Simulation summary

Calculations on tetragonal Ga2 Ta3 [P4/mbm] with r²SCAN+rVV10 yield a magnetic moment of 0.00 μB/formula unit. With r²SCAN+rVV10, we obtain for tetragonal F5 H4 K1 [I41/a] a magnetic moment of 0.00 μB/formula unit. Calculations on monoclinic Ag3 Eu1 Ir3 Mg1 O32 S8 [C2/m] with r2SCAN (remark: the magnetic order is undecided) yield a magnetic moment of 7.00 μB/formula unit. Calculations on rhombohedral C3 Ti1 W2 [R3m] with r2SCAN yield a magnetic moment of 0.00 μB/formula unit. Calculations on HfWVTe6 [P3m1] with r²SCAN+rVV10 (remark: another spin order may be lower) yield a magnetic moment of 1.30 μB/formula unit. Calculations on orthorhombic F6 N1 O2 Pt1 [Cmmm] with optPBE-vdW yield a magnetic moment of 1.00 μB/formula unit. Calculations on trigonal Cu1 Ni1 Pt1 [P3m1] with r²SCAN+rVV10 (remark: another spin order may be lower) yield a magnetic moment of 0.93 μB/formula unit. Calculations on hexagonal Cu1 K1 Te1 [P63/mmc] with r²SCAN+rVV10 yield a magnetic moment of 0.00 μB/formula unit. Calculations on TaNbS4 [Pm] with r²SCAN+rVV10 yield a magnetic moment of 0.00 μB/formula unit. Calculations on Na2ZnO2 [P21/c] with r2SCAN yield a magnetic moment of 0.00 μB/formula unit. With r²SCAN+rVV10, we obtain for tetragonal In5 Pt1 Tb1 [P4/mmm] (remark: 4f moments left out) a magnetic moment of 0.00 μB/formula unit. With optB88-vdW, we obtain for ScCo2 [Fd-3m] a magnetic moment of 1.60 μB/formula unit. With r2SCAN, we obtain for orthorhombic Ba1 O3 Th1 [Pnma] a magnetic moment of 0.00 μB/formula unit. With r2SCAN, we obtain for cubic Co6 In1 Y12 [Im-3] a magnetic moment of 1.09 μB/formula unit. With r2SCAN, we obtain for tetragonal Nb5 Se4 [I4/m] a magnetic moment of 0.00 μB/formula unit. With r²SCAN+rVV10, we obtain for tetragonal La1 Ru2 Si1 [I41/amd] a magnetic moment of 0.00 μB/formula unit. Calculations on rhombohedral Ba1 Co1 Cu2 [R-3m] with HISS (remark: doubtful: the cell isn't fully relaxed; another spin order may be lower) yield a magnetic moment of 1.91 μB/formula unit. With HSE06, we obtain for rhombohedral Fe2 Mg1 O6 Ta1 [R3] (remark: not the ground state) a magnetic moment of 9.0 μB/formula unit. Calculations on Na2Ge2O5 [Ima2] with r2SCAN yield a magnetic moment of 0.00 μB/formula unit. Calculations on orthorhombic Fe1 Nb1 O4 [F222] with r2SCAN yield a magnetic moment of 0.00 μB/formula unit. Calculations on zinc-blende MnSe [F-43m] with PBE yield a magnetic moment of 0.00 μB/formula unit. Calculations on monoclinic Fr4 Np3 O17 Si4 [C2/m] with r²SCAN+U yield a magnetic moment of 3.00 μB/formula unit. Calculations on FeGa2Al [P-421m] with r2SCAN yield a magnetic moment of 0.00 μB/formula unit. Calculations on cubic Ca1 Fe1 Ra1 Se6 Sr1 [F-43m] with r2SCAN (remark: another spin order may be lower) yield a magnetic moment of 3.58 μB/formula unit. With r²SCAN+rVV10, we obtain for TlHgOF [P21/m] a magnetic moment of 0.00 μB/formula unit. Calculations on Mn3Ga4Si3N10 [P1] with r2SCAN yield a magnetic moment of 0.00 μB/formula unit. With optB86b-vdW, we obtain for orthorhombic Br1 In1 S1 Sn1 [Pmn21] a magnetic moment of 0.00 μB/formula unit. Calculations on tetragonal K1 Mo2 P2 [I4/mmm] with PBE yield a magnetic moment of 0.00 μB/formula unit. With r2SCAN, we obtain for rhombohedral Fe1 Lu1 O6 Sr3 [R-3c] a magnetic moment of 0.00 μB/formula unit. With PBEsol, we obtain for orthorhombic Co1 H3 Ti1 [Cmcm] (remark: the magnetic order is undecided) a magnetic moment of 0.36 μB/formula unit. Calculations on GaAs3O6 [P31c] with HSE06 yield a magnetic moment of 0.00 μB/formula unit. Calculations on tetragonal H2 Mg1 S2 Sr2 [I4/mmm] with HSE06 yield a magnetic moment of 0.00 μB/formula unit.